r2SCAN+DMFT at 600 K with a fixed double counting predicts that AlMo₃V₄ [P4/mmm] has a magnetic-ion contribution to the states at the poorer edge of the DMFT gap (0 if there is no gap or a wide band sets it) of 0.00 % and an electronic heat capacity coefficient by DMFT of 12.16 mJ/(mol K²). PBEsol+DMFT at 600 K with a fixed double counting predicts that Co₅SiB₂ [I4/mcm] has a magnetic-ion contribution to the states at the poorer edge of the DMFT gap (0 if there is no gap or a wide band sets it) of 0.00 % and an electronic heat capacity coefficient by DMFT of 39.44 mJ/(mol K²).